Within r2SCAN, Th2ReTc3 (P63/mmc) is found to have a density of 13.47 g/cm³, an energy above competing phases of 25 meV/atom, a cohesive energy of 6.46 eV/atom and a states at Fermi level of 1.18 per eV per atom.

Within r2SCAN+D3(BJ)-ATM, a sheet of Hf2ZrSe6 (P-31m) (4 layers) is found to have a cleavage energy of 0.28 J/m2.

VTcBr4Cl2 (C2) was studied in r2SCAN+U fit to orders, Monte Carlo, where its Néel temperature by the fit to orders equals 58 K.

Hg3AsSe4I (P6_3mc) was studied in r2SCAN+rVV10, where its calculated least direct gap equals 1.59 eV.

Within PBEsol, Ce3Ga2B12 (I4_1/amd) is found to have a mean strength of the 4f shell's mixing over the 3 eV below the Fermi level of 91 meV.

The (110) surface of MnCoNi2 (F-43m) (7.9 Å film) was studied in PBEsol, where its mean distance to the nearest neighbour equals 2.372 Å, its distance between the film's outermost nuclei equals 6.597 Å and its shortest distance between two atoms equals 2.339 Å.

ordered Zr0.5Ti0.5C (P4/mmm) (1/1 superlattice) was studied in PBEsol, where its formation energy equals -0.83 eV/atom.

LiTiPd2 (Fm-3m) was studied in r2SCAN, where its net magnetic moment equals 0.00 μB/atom.

NbSb2 (C2/m) was studied in r2SCAN, where its formation energy equals -0.32 eV/atom.

Within PBEsol, ZnTi3N2 (P-3m1) is found to have a phonon-limited resistivity at 300 K of 37.0 μΩ cm.

Within revPBE, a neutral Si vacancy (site 3 of 3) in ZrSi5C6 (R3) (24-atom cell) (remark: doubtful) is found to have a net spin moment of the cell of 1.907 μB.

Within r2SCAN+U, FeSb2O6 (P1) is found to have a bulk modulus of 149 GPa.

PbBiO2I (I4mm) was studied in HSE06, where its net magnetic moment equals 0.00 μB/atom.

Within r2SCAN, LaNiSb2 (P4/nmm) is found to have a density of 7.43 g/cm³, an energy above competing phases of 43 meV/atom, a cohesive energy of 4.27 eV/atom and a states at Fermi level of 0.66 per eV per atom.

A sheet of InPN2 was studied in LDA, where its density of states within about 0.2 eV of the Fermi level equals 0.234 states/eV per atom.

Within r2SCAN, LiAgZnF6 (P-31c) is found to have a largest atomic moment of 0.94 μB, a magnetisation of 0.00 T and a lead of parallel spins over the best other order of -21.4 meV per magnetic atom.

hexahydroborite (Ca[B(OH)4]2·2H2O) was studied in r2SCAN+rVV10, where its calculated band gap equals 6.13 eV.

Within r2SCAN, LaMn2Ga2 (I4/mmm) is found to have a net magnetic moment of 0.00 μB/atom.

NaSrBi (P63/mmc) was studied in r2SCAN with spin-orbit coupling, where its band gap by r2SCAN with spin-orbit coupling equals 0.28 eV and its topological band gap by r2SCAN equals 0.28 eV.

Within r2SCAN+D4, Ge5Sb2Te5 (P3m1) is found to have a density of 6.04 g/cm³ and an energy above competing phases of 36 meV/atom.

CaMg2As2 (P-3m1) was studied in HSE06, where its calculated band gap equals 1.89 eV.

Within r2SCAN, CeGd2Pt2 (R-3) is found to have a density of 11.11 g/cm³, an energy above competing phases of 17 meV/atom, a cohesive energy of 5.70 eV/atom and a states at Fermi level of 1.01 per eV per atom.

Cs2Ba5Au10Sn2 (R-3m) was studied in PBE, where its volume equals 35.0 Å³/atom.

Within WC, NiCu3 (P4/mmm) is found to have a density of states within about 0.2 eV of the Fermi level of 0.556 states/eV per atom and a mean Fermi velocity of 5.033 10⁵ m/s.

LiLa2FeO6 (R-3) was studied in HSE06, where its calculated band gap equals 2.82 eV.

Within PBEsol, at 300 K with vibrations, Cu2ZnGa (Pmmn) is found to have a volume at 300 K with vibrations by PBEsol of 12.89 Å³ per atom.

Within LDA, a film, in (110) orientation, of GaAs (thickness ≈ 8 Å, P substituted for the outermost As) is found to have a calculated band gap of 1.10 eV.

Within PBEsol, CaAuP (F-43m) is found to have a lowest optical phonon at the zone centre (negative if imaginary) of 112.3 cm⁻¹.

HfTaC2 (P4/mmm) was studied in PBE, where its volume equals 11.6 Å³/atom.

Within PBEsol, CdO (Fm-3m) (+0.75% biaxial strain in the (111) plane) is found to have a lowest optical phonon at the zone centre (negative if imaginary) of 243.7 cm⁻¹.

Ca4P6N12Te (I-43m) was studied in r2SCAN, where its density equals 3.16 g/cm³ and its cohesive energy equals 4.96 eV/atom.

Hf7Ti5Sb4As2 (P-4m2) was studied in r2SCAN, where its formation energy equals -0.68 eV/atom.